Computed values

DFT (r2SCAN) run on orthorhombic Ca₅Ga₂ in Ibam, orthorhombic finished: plasmonic figure of merit −ε′/ε″ at 633 nm = 0.29, solar-weighted absorptance of an optically thick sample = 43 %, VLT (10 nm film) = 29 %, width of the photon-energy range with hyperbolic dispersion = 0.00 eV, average interband ε₂ between 800 and 2500 nm = 30